Calculated properties

[HSE06+D3] C3BrN (space group #11): unit-cell volume (10 atoms) = 204.5 Å³
[DFT (r2SCAN)] Sc2Rh6B (space group Fm-3m): unit-cell volume (Z = 4) = 505.4 Å³
[DFT (LDA)] tellurium (space group #5): unit cell volume = 186.2 Å³, number of atoms in the cell = 6
[MS-B86bl] LaNa2SbTe4 (space group #10): unit cell volume = 273.4 Å³, number of atoms in the cell = 8, volume per atom = 34.17 Å³
[MACE-MPA-0 (machine-learned potential)] zirconium titanate (space group #11): cell volume = 145.8 Å³, number of atoms in the cell = 12
[DFT (r2SCAN)] Ta2CN (space group P4/mmm): unit cell volume = 43.44 Å³, number of atoms in the cell = 4
[r²SCAN+rVV10] WPt3Si4 (space group Pm): unit cell volume (8 atoms) = 119.5 Å³, volume per atom = 14.94 Å³
[DFT (r2SCAN)] Pd3Mg (space group #139): volume of the conventional unit cell = 121.9 Å³, number of formula units Z = 2, volume per atom = 15.24 Å³
[PET-MAD-S 1.6 (machine-learned potential)] AlYLaCd (space group #216): conventional cell volume (16 atoms) = 430.1 Å³
[PET-OMat-S (machine-learned potential)] Sn3Fe6Ti2Hf (space group #71): unit cell volume (Z = 2) = 340.0 Å³, volume per atom = 14.17 Å³
[DFT (LDA)] CuNiRh2 (space group #8): unit cell volume = 96.22 Å³, number of atoms in the cell = 8
[DFT-PBEsol] ScPdP (space group Pnma): unit cell volume = 183.8 Å³, number of atoms in the cell = 12
[PET-OMAD-S (machine-learned potential)] MgAu2SiSe4 (space group I-42m): volume of the unit cell (16 atoms) = 388.8 Å³
[DFT-PBEsol] Cd2MgS2Se (space group #119): conventional cell volume = 300.8 Å³, number of atoms in the cell = 12
[DFT (r2SCAN)] TiVMoIr (space group F-43m): unit cell volume = 230.8 Å³, number of atoms in the cell = 16
[r²SCAN+rVV10] Ac4TlTe3 (space group #139): unit-cell volume = 606.9 Å³, number of formula units Z = 2